First-principles data

At the PET-OMAD-S (machine-learned potential) level, CuGaSn (F-43m, #216) shows a lowest optical phonon at the zone centre (negative if imaginary) of 130.7 cm⁻¹, a mean linear thermal expansion coefficient at 300 K of 22.14 10⁻⁶/K, a mean Grüneisen parameter at 300 K of 2.259, a heat capacity at constant pressure at 300 K of 75.72 J/(mol K) and an entropy at 298.15 K of 123.48 J/(mol K).
According to PET-OMAD-S (machine-learned potential), MgPtIn (F-43m) has a lowest optical phonon at the zone centre (negative if imaginary) of 137.8 cm⁻¹, a mean linear thermal expansion coefficient at 300 K of 11.05 10⁻⁶/K, a mean Grüneisen parameter at 300 K of 1.521, a heat capacity at constant pressure at 300 K of 72.54 J/(mol K) and an entropy at 298.15 K of 115.65 J/(mol K).
In experiments on TiAl (δ), the standard entropy is 52.3 J/(mol K) (298 K). In experiments on TiAl (γ, P4/mmm), the linear thermal expansion coefficient is 11 10⁻⁶/K (polycrystal, 300 K). According to PET-OMAD-S (machine-learned potential), gamma-TiAl has a lowest optical phonon at the zone centre (negative if imaginary) of 267.8 cm⁻¹, a mean linear thermal expansion coefficient at 300 K of 10.40 10⁻⁶/K, a mean Grüneisen parameter at 300 K of 1.407, a heat capacity at constant pressure at 300 K of 45.20 J/(mol K) and an entropy at 298.15 K of 48.24 J/(mol K).
At the DFT-r2SCAN level, chalcopyrite MgSnP2 shows a lowest optical phonon at the zone centre (negative if imaginary) of 90.74 cm⁻¹, a mean linear thermal expansion coefficient at 300 K of 4.056 10⁻⁶/K, a mean Grüneisen parameter at 300 K of 0.525, a heat capacity at constant pressure at 300 K of 88.48 J/(mol K) and an entropy at 298.15 K of 111.20 J/(mol K).